Calculated properties

Cu2O3 (Fdd2, orthorhombic), (110)-oriented surface, 3.7 Å slab by mBEEF (remark: doubtful: it includes the strain energy of another functional's geometry) => surface energy 1.50 J/m2
AlH2P3O10·2H2O (P2/c, monoclinic), (100)-oriented surface, H-terminated, with half a layer of O, H, H, half a layer of O and P beneath by r2SCAN+rVV10 => surface energy 0.32 J/m2
Pd4Si6Y5 (Immm, orthorhombic), (001)-oriented surface, Y-terminated, with 2 Pd beneath by DFT (r2SCAN) => surface energy 1.64 J/m2
PtPdCu2 (Fm-3m), (110) surface, 6.3 Å film by HISS+SOC (remark: doubtful: it includes the strain energy of another functional's geometry) => surface energy 1.57 J/m2
Co3Hf (R-3m, rhombohedral), (0001)-oriented surface by DFT (r2SCAN) => surface energy 2.40 J/m2
Cu3GeSe4 (I-42m, tetragonal), (111)-oriented surface by DFT (r2SCAN) => surface energy 0.51 J/m2
Bi3Sr5 (P63/mcm, hexagonal), (11-22)-oriented surface by r2SCAN+rVV10 => surface energy 0.66 J/m2
Al2B2Fe3 (Cmmm, orthorhombic), (061)-oriented surface by DFT (r2SCAN) => surface energy 1.96 J/m2
BaCo4P4Y (P4/mmm, tetragonal), (101)-oriented surface, 3.5 Å slab by DFT-PBEsol => surface energy 1.54 J/m2
Hf2N (Pnnm, orthorhombic), (010)-oriented surface, Hf-terminated, with N beneath by DFT (r2SCAN) => surface energy 2.69 J/m2
In22O32SnZn (P-42m, tetragonal), (001)-oriented surface by r2SCAN+rVV10 => surface energy 0.78 J/m2
Ti3Zr4 (P63/m, hexagonal), (41-52)-oriented surface by DFT (r2SCAN) (remark: perhaps lowered by a distortion) => surface energy 1.98 J/m2
Fe3N (C2221, orthorhombic), (110)-oriented surface, Fe-terminated, with FeN beneath by DFT (r2SCAN) => surface energy 1.65 J/m2
Mo3Ir (Pm-3n), (111) surface by DFT (r2SCAN) => surface energy 3.05 J/m2
Ag2HgS4Sn (I-42m, tetragonal), (001)-oriented surface by DFT (r2SCAN) => surface energy 0.27 J/m2
NiAs-type FeN, (10-13)-oriented surface by DFT (r2SCAN) (remark: perhaps lowered by a distortion) => surface energy 1.88 J/m2
AlRb6Sb3 (P21/m, monoclinic), (101)-oriented surface by r2SCAN+rVV10 => surface energy 0.29 J/m2
AlCuLa2O6 (R32, rhombohedral), (01-18)-oriented surface by DFT (r2SCAN) => surface energy 1.38 J/m2
BaS4Sc2 (Pnma, orthorhombic), (111)-oriented surface by DFT (r2SCAN) => surface energy 0.74 J/m2
GdPS (Pnma), (001) surface, ending in S over S and Gd by DFT (r2SCAN) => surface energy 0.53 J/m2
Ag2MgS4Ti (I-4, tetragonal), (100)-oriented surface, 14.1 Å slab by DFT (LDA) (remark: doubtful: it includes the strain energy of another functional's geometry) => surface energy 0.64 J/m2
Bi2Sb2Se5Te (P21/m, monoclinic), (001)-oriented surface by r2SCAN+rVV10 => surface energy 0.13 J/m2
HfO8SiSn2 (Immm, orthorhombic), (010)-oriented surface, 9.8 Å slab by hybrid DFT (HSE06) => surface energy 1.03 J/m2
S8SeTa3 (P21/m, monoclinic), (101)-oriented surface by r2SCAN+rVV10 => surface energy 0.29 J/m2